First-principles data

We ran r2SCAN+rVV10 on AsTeSe4 (#12) and found that its formation energy is 0.01 eV/atom. When In2Zn2Ca (#139) is calculated with DFT (r2SCAN), the formation energy is -0.34 eV/atom. When Ir2TiBa4O10 (#36) is calculated with DFT (r2SCAN), the formation energy is -2.46 eV/atom. When Ba2AuSb (R-3m) is calculated with vdW-DF3-opt1 (remark: doubtful: it includes the strain energy of another functional's geometry), the formation energy is -1.01 eV/atom. We ran DFT (r2SCAN) on MgLi6Te4 (#186) and found that its formation energy is -1.10 eV/atom. We ran r2SCAN+rVV10 on InBiO2 (#194) and found that its formation energy is -1.42 eV/atom. We ran hybrid DFT (HSE06) on BiIn3Cu4 (#15) (remark: doubtful: it includes the strain energy of another functional's geometry) and found that its formation energy is 0.02 eV/atom. When GaAlSe2Te (#160) is calculated with rev-vdW-DF2, the formation energy is -0.53 eV/atom. We ran PET-OMAD-S (machine-learned potential) on Au2Zr3Hf (#99) and found that its formation energy is -0.44 eV/atom. We ran DFT (r2SCAN) on TaGdNaKO5 (#129) and found that its formation energy is -2.97 eV/atom. When Tl3RbBr4 (#65) is calculated with r2SCAN+rVV10, the formation energy is -1.18 eV/atom. When Zr2Si3C5 (#119) is calculated with rev-vdW-DF2 (remark: doubtful: it includes the strain energy of another functional's geometry), the formation energy is -0.13 eV/atom. We ran DFT (LDA) on rhombohedral AlPrO3 and found that its formation energy is -3.64 eV/atom. When HgZnAsI (Pna21) is calculated with r2SCAN+rVV10, the formation energy is -0.32 eV/atom. When VTlTeO6 (#9) is calculated with r2SCAN+U, the formation energy is -1.61 eV/atom. We ran DFT (r2SCAN) on Pt5Fe4Mg (#123) and found that its formation energy is -0.43 eV/atom. We ran DFT (r2SCAN) on Pt4Pd5V2 (#10) and found that its formation energy is -0.27 eV/atom. When NbHf2Se2Te4 (#156) is calculated with rev-vdW-DF2, the formation energy is -0.85 eV/atom. We ran r2SCAN+rVV10 on C14H16O2 (#4) and found that its formation energy is -0.17 eV/atom. We ran DFT (r2SCAN) on Cu3Ga3SeS5 (#157) and found that its formation energy is -0.50 eV/atom. We ran DFT (r2SCAN) on PtNb3Ta6 (#11) and found that its formation energy is -0.17 eV/atom. When ZrPbO3 (#167) is calculated with LAK (remark: doubtful: it includes the strain energy of another functional's geometry), the formation energy is -2.81 eV/atom. We ran hybrid DFT (HSE06) on AlCuBe2Te4 (#121) (remark: doubtful: it includes the strain energy of another functional's geometry) and found that its formation energy is -0.48 eV/atom. We ran vdW-DF-cx on InNi2Nb (#123) and found that its formation energy is -0.13 eV/atom.